| Compound | Symmetry | Functional | Result |
|---|---|---|---|
| GdNi4Si | Cmmm | PBEsol | unit cell volume (Z = 2) 158.8 Å³ |
| Pt<sub>6</sub>Si<sub>2</sub>Ge | No. 174 | PET-OMat-S (machine-learned potential) | unit cell volume (9 atoms) 136.7 Å³ |